GGA-PBEsol gives SrAl₂Se₄ in P4/nbm a volumetric mass density of 4.194 g/cm^3, a mean nearest-neighbour distance of 2.521 Å, a cell parameter a of 7.664 Å, a length of lattice vector c of 6.167 Å and an average distance d_avg from Se to the 2 nearest atoms of 2.406 Å.

r2SCAN+D3(BJ) predicts that NbV₃O₁₀ in Pm has a volumetric mass density of 3.812 g/cm^3, a mean nearest-neighbour distance of 1.722 Å, a cell parameter a of 4.093 Å, a b of 3.614 Å, a length of lattice vector c of 11.95 Å and a lattice parameter β (conventional cell) of 90.31 deg.

r2SCAN meta-GGA gives Sc₆Sn₂O in Fm3̄m a volumetric mass density of 4.84 g/cm^3, a signed distance to the hull of all other phases (positive above) of 47 meV per atom, a cohesive energy Ec of 4.84 eV per atom and a D(EF) of 0.53 per eV per atom.

r2SCAN+rVV10 gives amorphous 53HfO₂·47ZrO₂ (remark: a learned potential made the glass) a specific mass of 7.59 g/cm^3.

r2SCAN meta-GGA gives La₂Pd₄InSn₃ in P4̄m2 a volumetric mass density of 8.58 g/cm^3.

r2SCAN meta-GGA predicts that WIr in I4₁/amd has a volumetric mass density of 20.86 g/cm^3, a mean nearest-neighbour distance of 2.760 Å, a cell parameter a of 3.904 Å, a length of lattice vector c of 7.858 Å and a ⟨d⟩ from the W site to its 12 NNs of 2.766 Å.

GGA-PBEsol predicts that VCrRu₂ in P4/mmm has a volumetric mass density of 9.750 g/cm^3, a mean nearest-neighbour distance of 2.565 Å, an average distance d_avg from V to the 8 nearest atoms of 2.565 Å and an average distance d_avg from Cr to the 8 nearest atoms of 2.565 Å.

r2SCAN+rVV10 gives amorphous Si72Y28 oxynitride with 35% N (remark: a learned potential made the glass) a gravimetric density of 3.534 g/cm^3, a Young's modulus of 123 GPa, a ⟨CN_cation⟩ of 4.69, a mean nearest-neighbour bond distance of 1.939 Å and a ΔE_form of -2.50 eV per atom.

r2SCAN+rVV10 gives amorphous 87Al₂O₃·13La₂O₃ (remark: a learned potential made the glass) a gravimetric density of 3.699 g/cm^3, a Young's modulus of 129 GPa, a ⟨CN_cation⟩ of 4.83, a mean nearest-neighbour bond distance of 1.937 Å and a ΔE_form of -3.30 eV per atom.

r2SCAN+rVV10 predicts that GeTe₂ in I4̄2d has a volumetric mass density of 5.36 g/cm^3, a signed distance to the hull of all other phases (positive above) of 25 meV per atom and a cohesive energy Ec of 3.04 eV per atom.

GGA-PBEsol gives Cr₆CuPt in P4̄m2 (m/n superlattice, m = 2, n = 2) a volumetric mass density of 10.04 g/cm^3, a mean nearest-neighbour distance of 2.270 Å, a cell parameter a of 4.548 Å, a length of lattice vector c of 9.124 Å, an average distance d_avg from Pt to the 12 nearest atoms of 2.576 Å and an average distance d_avg from Cu to the 12 nearest atoms of 2.515 Å.

r2SCAN+U gives CaVO3 in C2/c a volumetric mass density of 4.29 g/cm^3. As measured, CaVO3 (perovskite type, Pnma) has a density of 4.291 g/cm³ (X-ray cell volume).

r2SCAN meta-GGA gives SrScHf₂N₄ in R3̄m a volumetric mass density of 8.86 g/cm^3, a signed distance to the hull of all other phases (positive above) of 2 meV per atom, a cohesive energy Ec of 6.57 eV per atom and a D(EF) of 0.16 per eV per atom.

r2SCAN+rVV10 predicts that RaAc₁₁Sb₄Te₈ in P4/mmm has a volumetric mass density of 7.64 g/cm^3, a signed distance to the hull of all other phases (positive above) of 19 meV per atom, a cohesive energy Ec of 4.85 eV per atom and a D(EF) of 0.41 per eV per atom.

r2SCANh predicts that Sm₄Si₂O₇Se₃ in I4₁/amd has a volumetric mass density of 6.54 g/cm^3 and a signed distance to the hull of all other phases (positive above) of 0 meV per atom.

r2SCAN+U predicts that SrAcFeTaO6 in P21 has a volumetric mass density of 8.07 g/cm^3.